DFT results

1. Sr2ZnOsO6 (P4/mmm): PET-OMat-S (machine-learned potential) unit-cell volume (10 atoms) 130.6 Å³